Zr₄CN₃ (Cmmm) by PET-MAD-S 1.6 (machine-learned potential) -> unit cell volume (Z = 2) 197.9 Å³
BaPdCl₆ (R-3m) by r2SCAN+rVV10 -> unit cell volume (hexagonal axes, Z = 3) 600.2 Å³, volume per atom 25.01 Å³
BaCa₂S₃ (Immm) by r2SCAN+SOC -> volume of the conventional unit cell 318.8 Å³, number of atoms in the cell 12
Y3SbO6 (R-3) by DFT (PBEsol) -> cell volume (hexagonal axes) 898.6 Å³, number of formula units Z 6
TiCu₃ (P6₃/mmc) by DFT (PBEsol) -> unit-cell volume 100.8 Å³, number of atoms in the cell 8
Ba₃LaSi₈ (Cmmm) by DFT (PBEsol) -> cell volume (Z = 2) 565.1 Å³
Ga₂NP (P3m1) by PBE+D4 -> unit-cell volume 62.63 Å³, number of atoms in the cell 4, volume per atom 15.66 Å³
NbTiMoTe₆ (P3m1) by rev-vdW-DF2 -> unit cell volume 245.5 Å³, number of formula units Z 1